Calculated properties

Calculations on LaCeTaO6 [P321] with DFT (r2SCAN) yield a density of 7.24 g/cm³, an energy above competing phases of 33 meV/atom and a cohesive energy of 7.21 eV/atom.
Calculations on U2N2Se [I4/mmm] with DFT (r2SCAN) yield a density of 10.72 g/cm³ and a cohesive energy of 6.38 eV/atom.
With DFT (PBE), we obtain for Cs5GdS4 [P-42m] a density of 2.81 g/cm³, an energy above competing phases of 131 meV/atom and a cohesive energy of 3.17 eV/atom.
With DFT (r2SCAN), we obtain for Ca2Cu2In [P4/mbm] a density of 4.80 g/cm³, a cohesive energy of 3.11 eV/atom and a states at Fermi level of 0.55 per eV per atom.
With r2SCAN+D4, we obtain for Ag3GaBr2Cl4 [P31m] a density of 3.78 g/cm³.
Calculations on LiFeTiO4 [Imma] with r2SCAN+U yield a density of 3.91 g/cm³ and an energy above competing phases of 39 meV/atom.
With r2SCAN+rVV10, we obtain for Ga(IO3)3 [P63] a density of 5.49 g/cm³, an energy above competing phases of 38 meV/atom and a cohesive energy of 3.19 eV/atom.
Calculations on Sb2OS2 [Pnma] with r2SCAN+D4 yield a density of 4.46 g/cm³ and an energy above competing phases of 78 meV/atom. In the lab, Sb2OS2 (kermesite, P-1) shows a density of 4.6 g/cm³ (specific gravity of natural mineral).